{"formula": "Fe8Ba6S15", "sg": "I4/m", "xc": "r2SCAN", "field gradient Vzz (Fe) [×10²¹ V/m²]": 4.29, "field gradient's asymmetry (Fe)": 0.79}